Calculated properties

r2SCAN predicts that V5W6Mo (No. 71) has a color coordinate L* of 80, a color coordinate a* of 1, a yellowness (b*) of 1 and a colour coordinate C* (CIELAB) of 1.
r2SCAN gives LaZn13 (No. 226) a color coordinate L* of 85, a color coordinate a* of -1, a yellowness (b*) of -1 and a colour coordinate C* (CIELAB) of 2.
r2SCAN predicts that ZrV (No. 129) has a color coordinate L* of 78, a color coordinate a* of 2, a yellowness (b*) of 0.00 and a colour coordinate C* (CIELAB) of 2.
r2SCAN predicts that SrAu5Sn2 (No. 71) has a color coordinate L* of 84, a color coordinate a* of -3, a yellowness (b*) of 7 and a colour coordinate C* (CIELAB) of 8.
r2SCAN gives MgPt7As2 (I4/mmm) a color coordinate L* of 82, a color coordinate a* of 0.00, a yellowness (b*) of 2 and a colour coordinate C* (CIELAB) of 2.
r²SCAN+rVV10 predicts that Pt2TeS6 (P-31m) has a color coordinate L* of 73, a color coordinate a* of 0.00, a yellowness (b*) of -3 and a colour coordinate C* (CIELAB) of 3.
r2SCAN gives BaCu4As2 (Cmmm) a color coordinate L* of 69, a color coordinate a* of -4, a yellowness (b*) of 2 and a colour coordinate C* (CIELAB) of 4.
r2SCAN predicts that Y2HfNiCu2Al3 (No. 38) has a color coordinate L* of 77, a color coordinate a* of 0.00, a yellowness (b*) of 0.00 and a colour coordinate C* (CIELAB) of 1.
r2SCAN predicts that Ni5P4 (No. 186) has a color coordinate L* of 77, a color coordinate a* of 1, a yellowness (b*) of 6 and a colour coordinate C* (CIELAB) of 6.
r2SCAN predicts that Ba2PtAu2 (No. 12) has a color coordinate L* of 69, a color coordinate a* of 0.00, a yellowness (b*) of 2 and a colour coordinate C* (CIELAB) of 2.
r2SCAN predicts that HfPd3Au2 (Cmmm) has a color coordinate L* of 78, a color coordinate a* of 0.00, a yellowness (b*) of 0.00 and a colour coordinate C* (CIELAB) of 0.00.
r2SCAN predicts that Sr2Ni3CuSb4 (P-4m2) has a color coordinate L* of 63, a color coordinate a* of 7, a yellowness (b*) of -5 and a colour coordinate C* (CIELAB) of 9.